First-principles data

[DFT-LDA] wurtzite magnesium telluride: unit cell volume = 132.3 Å³, number of formula units Z = 2
[r2SCAN meta-GGA] MgAuAl [#62]: conventional cell volume = 215.8 Å³, number of formula units Z = 4
[HSE06 hybrid DFT] ScGaAl8N10 [#8]: unit cell volume = 434.2 Å³, number of formula units Z = 2
[WC] Zn2Ge2P2SbAs [#1]: cell volume V = 178.2 Å³, number of atoms in the cell = 8
[GFN1-xTB (tight binding)] SiGe5C6 [P31m]: volume of the unit cell (Z = 1) = 146.4 Å³
[DFT (PBE)] titanium monoxide (TiO) [#221]: unit cell volume = 67.86 Å³, number of atoms in the cell = 6
[r2SCAN+rVV10] RbNa3Au2Sb2 [Pm]: unit-cell volume = 226.2 Å³, number of formula units Z = 1, volume per atom = 28.27 Å³
[r2SCAN meta-GGA] Pb2Si4C5Ge [#8]: unit cell volume (24 atoms) = 339.7 Å³